First-principles data

Mn3Ga2O8 (space group P-1)
functional: r²SCAN
unit-cell volume (Z = 1): 142.2 Å³
volume per atom: 10.94 Å³

lanthanum cobalt silicide La2Co2Si (space group R-3m)
functional: r²SCAN
unit-cell volume (hexagonal axes): 350.3 Å³
number of atoms in the cell: 15

platinum germanide PtGe (space group R-3m)
functional: GGA-PBE
unit-cell volume (hexagonal axes): 270.2 Å³
number of atoms in the cell: 12

nickel hafnium telluride NiHf2Te2 (space group R-3m)
functional: GGA-PBE
unit-cell volume (hexagonal axes, 15 atoms): 375.5 Å³
volume per atom: 25.03 Å³

WGeSi (space group Cm)
functional: PET-OMat-S (machine-learned potential)
unit-cell volume (24 atoms): 348.8 Å³

TaV5CrGa intermetallic (space group Pmm2)
functional: r²SCAN
unit-cell volume (8 atoms): 110.0 Å³

Ag1 In3 P2 Te2 (space group P-4m2)
functional: r2SCAN+rVV10
unit-cell volume: 233.6 Å³
number of formula units Z: 1
volume per atom: 29.20 Å³

Ge1 O8 Sn3 (space group Cmmm)
functional: SevenNet-0 (machine-learned potential)
unit-cell volume (24 atoms): 284.3 Å³

rubidium mercury indium chloride RbHg2InCl8 (space group P-1)
functional: r2SCAN+rVV10
unit-cell volume: 339.1 Å³
number of atoms in the cell: 12
volume per atom: 28.26 Å³

B2 CoGa (space group Pm-3m)
functional: DFT-LDA
unit-cell volume (2 atoms): 22.13 Å³

Ca2Nb8O11 (space group I4/mmm)
functional: r²SCAN
unit-cell volume: 543.9 Å³
number of atoms in the cell: 42

IrGa2 intermetallic (space group Immm)
functional: r2SCAN+SOC
unit-cell volume (6 atoms): 85.77 Å³

GaAl6NAs6 (space group Cm)
functional: GGA-PBEsol
unit-cell volume: 574.6 Å³
number of atoms in the cell: 28

Ca1 K2 S1 Te2 Zn1 (space group Cm)
functional: DFT-LDA
unit-cell volume (14 atoms): 434.1 Å³
volume per atom: 31.01 Å³

sodium rubidium telluride NaRbTe (space group F-43m)
functional: WC
unit-cell volume: 505.9 Å³
number of atoms in the cell: 12

sudburyite (PdSb)
functional: GGA-PBEsol
unit-cell volume (4 atoms): 80.65 Å³

As1 Ga2 Sb1 (space group Aem2)
functional: MACE-MPA-0 (machine-learned potential)
unit-cell volume: 852.2 Å³
number of formula units Z: 8
volume per atom: 26.63 Å³

GeSi6 (space group C2)
functional: HSEsol
unit-cell volume (84 atoms): 1710 Å³

rubidium cadmium lanthanum fluoride RbCdLaF6 (space group P312)
functional: DFT-LDA
unit-cell volume: 175.8 Å³
number of atoms in the cell: 9

Co2ZrSi2 (space group I4/mmm)
functional: r²SCAN
unit-cell volume (Z = 2): 132.8 Å³

ScZrTiAl intermetallic (space group P4/nmm)
functional: GGA-PBEsol
unit-cell volume (8 atoms): 152.0 Å³

titanium phosphide TiP (space group P63/mmc)
functional: MACE-MPA-0 (machine-learned potential)
unit-cell volume: 122.1 Å³
number of atoms in the cell: 8

barium zinc vanadium oxide BaZnV2O7 (space group P21/c)
functional: r2SCAN+rVV10
unit-cell volume (44 atoms): 609.4 Å³

magnesium cadmium sulfide MgCd3S4 (space group Pmn21)
functional: HSE06+D3
unit-cell volume (16 atoms): 380.6 Å³

Au2 Be1 C2 Si1 (space group P-6m2)
functional: rev-vdW-DF2
unit-cell volume: 79.24 Å³
number of atoms in the cell: 6

YScGa6 intermetallic (space group P4/mmm)
functional: GGA-PBEsol
unit-cell volume: 140.5 Å³
number of atoms in the cell: 8

strontium osmium oxide SrOs2O6 (space group P-31m)
functional: optB86b-vdW
unit-cell volume (Z = 1): 125.7 Å³
volume per atom: 13.97 Å³

yttrium lutetium silicide YLuSi2 (space group Pm)
functional: HISS
unit-cell volume: 82.79 Å³
number of atoms in the cell: 4

platinum aluminum germanide Pt6AlGe (space group I-42m)
functional: GGA-PBEsol
unit-cell volume: 236.7 Å³
number of formula units Z: 2

potassium tin fluoride KSnF3 (space group R3c)
functional: GGA-PBEsol
unit-cell volume (hexagonal axes, Z = 6): 576.9 Å³

barium strontium manganese oxide BaSr2Mn3O9 (space group P-3m1)
functional: GGA-PBEsol
remark: not the ground state
unit-cell volume (Z = 1): 167.4 Å³

BaGe2F6 (space group C2/c)
functional: r²SCAN
unit-cell volume (Z = 4): 639.0 Å³